tetragonal cadmium lead oxide Cd2PbO4 in I4/mmm by PBE => unit-cell volume (14 atoms) 213.5 Å³, volume per atom 15.25 Å³